Computed values

Task: estimate the DFT (r2SCAN) result for C1 N1 Y4 (No. 12).
Answer: volume 22 Å³ per atom

Task: estimate the DFT (r2SCAN) result for La3 Ni4 Si2 (No. 12).
Answer: mean Bader basin volume (La) 22.7 Å³, mean Bader basin volume (Ni) 17.9 Å³ and mean Bader basin volume (Si) 18.6 Å³

Q: What does r2SCAN+rVV10 shifted to the HSE06 gap give for Cd2 K2 S4 Sr1 (No. 12)?
A: The theoretical onset above band gap is 0.23 eV, the onset of direct absorption at 10 per μm is 3.96 eV, the direct absorption at 589 nm is 0.00 per μm and the efficiency of an ideal solar cell 0.5 μm thick by direct absorption is 7.1 %.

Task: estimate the r2SCAN + SOC result for Sn5SeS4 (C2/m) (remark: The undoped crystal's own electrons and holes change the coefficient by 10 μV/K or more up to 10¹⁹ per cm³ at 300 K, up to 10²⁰ at 600 K and up to 10²⁰ at 900 K, and the second set's often at heavier doping and lower temperature too. Those values, of which some even have their sign reversed, hang on the gap, and on giving electrons and holes the same relaxation time. r2SCAN usually makes a gap too narrow. HSE06 gives these bands a gap of 0.13 eV).
Answer: undoped conductivity over relaxation time (300 K) 0.67 ×10¹⁸ per Ω m s, undoped conductivity over relaxation time (600 K) 5.8 ×10¹⁸ per Ω m s and undoped conductivity over relaxation time (900 K) 14 ×10¹⁸ per Ω m s

Task: estimate the DFT-PBEsol result for B1 In4 Sb5 (No. 166).
Answer: volume 25 Å³ per atom

Q: What does r2SCAN + SOC give for Cu1 Lu1 S3 Sr1 (No. 63)?
A: The undoped conductivity over relaxation time (a, 900 K) is 0.00073 ×10¹⁸ per Ω m s, the undoped conductivity over relaxation time (b, 900 K) is 0.00029 ×10¹⁸ per Ω m s and the undoped conductivity over relaxation time (c, 900 K) is 0.00032 ×10¹⁸ per Ω m s.

Task: estimate the rVV10 result for Se2 Ta1 Te2 W1 (No. 156) (biaxial ε∥ = +1%, (0001) plane).
Answer: lowest optical phonon at the zone centre (negative if imaginary) 17.96 cm⁻¹

Task: estimate the DFT (r2SCAN) result for Gd6 Mo1 O12 (No. 148).
Answer: rms displacement at 298 K (Gd, c) 0.067 Å, rms displacement at 298 K (Gd, perpendicular to c) 0.070 Å, rms displacement at 298 K (Mo, c) 0.062 Å, rms displacement at 298 K (Mo, perpendicular to c) 0.059 Å, rms displacement at 298 K (O, c) 0.080 Å and rms displacement at 298 K (O, perpendicular to c) 0.084 Å